Simulation summary

Task: estimate the DFT-r2SCAN result for Ti3MoWRh (I4/mmm).
Answer: near-Fermi-level density of states (DOS, window half-width ≈ 0.4 eV) 0.966 states/eV per atom and ΔE_mix vs. P4/mmm Ti3Mo2Rh and P4/mmm Ti3W2Rh 1.827 meV atom⁻¹

Q: What does r²SCAN+rVV10 give for Mg6Bi3Sb (Cmc21)?
A: The bulk modulus B is 33.9 GPa.

Q: What does DFT-r2SCAN give for NaTlMg2Cl8 (P2/m)?
A: The hole effective mass along a direction 14° from [101] is 2.5 m₀, the hole effective mass along a direction 11° from [10−1] is 7.5 m₀ and the m_h* along b is 11 m₀.

Q: What does r²SCAN shifted to the HSE06 gap give for NbVCo2Ge2 (Pm)?
A: The long-wavelength limit of the optical refractive index n_∞ is 4.42, the ε_inf is 19.5, the RI at 589 nm is 6.02, the long-wavelength birefringence is 0.014, the double refraction for 589 nm light is 0.138 and the direct absorption onset at α = 1 μm⁻¹ is 2.06 eV.

Q: What does HSE06+SOC give for BaCa2Bi2 (P-3m1)?
A: The Seebeck tensor component S_aa at 600 K without doping is -648 μV K⁻¹, the Seebeck tensor component S_aa at 900 K without doping is -462 μV K⁻¹ and the thermoelectric power of the undoped crystal parallel to the c axis at 600 K is 292 μV K⁻¹.

Task: estimate the DFT-r2SCAN result for stillwellite-type LaGeBO5 (P31) (at 300 K).
Answer: phononic part of the thermal conductivity 3.4 W/mK, lattice thermal conductivity κ_l in the absence of isotopic disorder 3.4 W/mK, lattice thermal conductivity of a polycrystal with 100 nm grains 2.5 W/mK, lattice thermal diffusivity 1.5 mm²/s, ρc_v 2.27 MJ/(m³ K) and C_v-weighted anharmonic phonon linewidth as % of frequency 2.1

Q: What does r²SCAN+rVV10 give for K2MnSe2 (Ibam)?
A: The electron DOS mass m_de is 0.40 m₀, the conduction band effective density of states N_c at 300 K is 6.4e+18 cm^-3, the energy offset of the next same-spin conduction band is 0.38 eV, the hole effective mass is 5.3 m₀, the m*_DOS,h is 7.5 m₀ and the valence band effective density of states N_v at 300 K is 5.1e+20 cm^-3.

Task: estimate the HSE06 with spin-orbit coupling where it matters, at 300 K result for Al2Si7C7N2 (Cmc21).
Answer: n-type DOS effective mass m_d* at the HSE06 level 0.77 m₀

Q: What does DFT-r2SCAN give for Ca3Cu2Zn2P4 (P-3m1) (at 300 K)?
A: The phononic part of the thermal conductivity is 5.8 W/mK, the lattice thermal conductivity κ_l in the absence of isotopic disorder is 6.0 W/mK, the lattice thermal conductivity of a polycrystal with 100 nm grains is 3.9 W/mK, the lattice thermal diffusivity is 2.8 mm²/s, the ρc_v is 2.05 MJ/(m³ K) and the C_v-weighted anharmonic phonon linewidth as % of frequency is 1.8.

Task: estimate the r²SCAN with HSE06 band edges result for Ge vacancy in type-II clathrate Ge (Fd-3m) (site 8a at 0.12 0.12 0.12) (remark: In silicon so small a cell misses the pairing of the vacancy's bonds, so +1 comes out stable, which it isn't, and in r2SCAN the levels were 0.4 eV off).
Answer: no. of unpaired e⁻ (charge +2) 0.00, no. of unpaired e⁻ (charge +1) 1, no. of unpaired e⁻ (charge 0) 0.00 and no. of unpaired e⁻ (charge -1) 1

Q: What does DFT-HSE06 give for C16H18FNO2 (C2)?
A: The calculated band-gap energy is 5.06 eV.

Q: What does optPBE-vdW give for Zn6SnO8 (Fm-3m)?
A: The directionally averaged hole effective mass (harmonic mean) is 0.883 m₀, the isotropic shear modulus μ (Hill approximation) is 51.78 GPa, the E_VRH is 137.6 GPa, the elastic stiffness constant C11 is 178.2 GPa and the elastic stiffness constant C12 is 111.9 GPa.

Q: What does DFT-r2SCAN give for V2Mo4N7 (P63mc)?
A: The density is 7.94 g/cm³, the energy relative to the most stable decomposition products is 86 meV atom⁻¹, the cohesive energy of the solid is 5.76 eV/atom and the electronic DOS g(E_F) is 0.24 per eV per atom.

Q: What does r²SCAN shifted to the HSE06 gap give for NaRaCuF6 (P312)?
A: The refractive index at 589 nm (E ⊥ c) is 1.54 and the index of refraction for c-polarized light (589 nm) is 1.55.

Task: estimate the DFT-PBEsol result for ScAu5 (P-62m) (remark: doubtful: the average over energy may be far from the value at the Fermi level itself, and can even change the other way).
Answer: near-Fermi-level density of states (DOS, window half-width ≈ 0.2 eV) 0.499 states/eV per atom

Task: estimate the DFT-r2SCAN result for Na2PbSe2O8 (R-3m).
Answer: lowest zone-centre optic mode frequency (negative when imaginary) -79.72 cm-1, one-third of the trace of the high-frequency dielectric tensor 3.140, direction-averaged n(0) 1.772 and optical birefringence (extraordinary minus ordinary) -0.113